| compound | space group | case | theory | Seebeck coefficient at 300 K (doping 1e+18 per cm³) [μV/K] | Seebeck coefficient at 300 K (doping 1e+19 per cm³) [μV/K] | Seebeck coefficient at 300 K (doping 1e+20 per cm³) [μV/K] | Seebeck coefficient at 300 K (doping 1e+21 per cm³) [μV/K] |
|---|---|---|---|---|---|---|---|
| orthorhombic Y₂Ru₃Ge₅ | Ibam | free carriers (electrons) | HSE06 + spin-orbit coupling | -2 | -3 | -18 | -12 |